First-principles data

DFT-PBE gives SnPbSTe [R3m] a unit-cell volume (hexagonal axes) of 360.8 Å³ and a number of formula units Z of 3. DFT (r2SCAN) gives Sc3VO6 [R-3] a unit-cell volume (hexagonal axes) of 687.6 Å³ and a number of atoms in the cell of 60. PBE+U predicts that trigonal K2Mn4O7 [P-31m] has a conventional cell volume of 170.3 Å³, a number of atoms in the cell of 13 and a volume per atom of 13.10 Å³. r2SCAN+D4 predicts that orthorhombic PtGeTe [Pca21] has a unit cell volume (12 atoms) of 247.9 Å³ and a volume per atom of 20.66 Å³. DFT (r2SCAN) gives cubic NiGaSi [F-43m] a conventional cell volume (12 atoms) of 166.1 Å³. PET-OMAD-S (machine-learned potential) predicts that triclinic ZnHg2S2Se [P1] has a cell volume V (Z = 2) of 289.3 Å³. MACE-MPA-0 (machine-learned potential) gives BaAg2GaS4 [I-42m] a cell volume V (16 atoms) of 377.4 Å³. DFT (r2SCAN) gives orthorhombic Sr6Zn5In [Cmmm] a volume of the unit cell of 722.9 Å³, a number of atoms in the cell of 24 and a volume per atom of 30.12 Å³. DFT (r2SCAN) gives orthorhombic ScTi3 [Cmcm] a unit cell volume (16 atoms) of 300.8 Å³. DFT (r2SCAN) predicts that tetragonal BaSr2Zn [P4/mmm] has a unit cell volume (4 atoms) of 175.7 Å³. DFT (r2SCAN) gives rhombohedral La3Sm9Sc7Ga9Al3SbO48 [R3] a unit cell volume (hexagonal axes, 240 atoms) of 3067 Å³. DFT (r2SCAN) predicts that Nb6PdGa [Pm-3] has a unit cell volume (8 atoms) of 138.1 Å³.